Calculated properties

Q: What does r²SCAN give for Mg substituting for Pb in rock-salt PbTe (space group Fm-3m) (1 in 16)?
A: The substitution energy E_sub is -0.67 eV.

Task: estimate the r²SCAN result for Zr7S12 (space group P-1, No. 2) (remark: metallic, and in good metals electrons carry most of the heat).
Answer: B/G 1.55, P-wave velocity V_P 5.11 km/s, shear wave velocity 3.01 km/s, v_m 3.33 km/s, T_Debye 353 K and minimum lattice thermal conductivity 0.79 W/m·K

Q: What does HSEsol give for Ti2V2NiZn (space group I-4m2, No. 119)?
A: The calculated E_gap is 0.00 eV.

Task: estimate the r²SCAN result for WRh2 (space group Pnma, No. 62).
Answer: volume-normalised absorption cross-section of a small spherical particle in water over 400–700 nm 7.0 μm²/μm³ and volume-normalised absorption cross-section of a small spherical particle in water over 700–1350 nm 2.8 μm²/μm³

Task: estimate the r²SCAN result for Ca5Ge3O11 (space group P-1, No. 2) (calculated at 300 K).
Answer: a-axis lattice thermal conductivity 2.2 W/m·K, b-direction phonon thermal conductivity k_ph 2.2 W/m·K and lattice part of the thermal conductivity along c 1.5 W/m·K

Task: estimate the r²SCAN result for the (01-12) surface plane of NiIr2F9 (space group P321, No. 150) (terminated by a half-occupied layer of NiF over F).
Answer: outward displacement of the outermost Ni atoms relative to the slab centre -1.49 Å and outward displacement of the outermost F atoms relative to the slab centre -0.21 Å

Q: What does r²SCAN + SOC give for holes in ScIrSi (space group Pnma, No. 62) (remark: The undoped crystal's own electrons and holes change the coefficient by 10 μV/K or more up to 10²¹ per cm³ at 300 K, up to 10²¹ at 600 K and up to 10²¹ at 900 K, and the second set's often at heavier doping and lower temperature too. Those values, of which some even have their sign reversed, hang on the overlap, and on giving electrons and holes the same relaxation time. HSE06 gives these bands no gap)?
A: The thermopower at 300 K for a doping level of 1e+18 cm⁻³ is -7 uV/K, the thermopower at 300 K for a doping level of 1e+19 cm⁻³ is -7 uV/K, the thermopower at 300 K for a doping level of 1e+20 cm⁻³ is -6 uV/K and the thermopower at 300 K for a doping level of 1e+21 cm⁻³ is -1 uV/K.

Q: What does PBEsol give for an Ir-for-Co substitution (site 2 of 2) in Co4NiSi10 (space group I4/mmm, No. 139) (x_Ir = 12.5%)?
A: The density of states N(E) averaged over approximately E_F ± 0.4 eV is 0.277 states/eV per atom.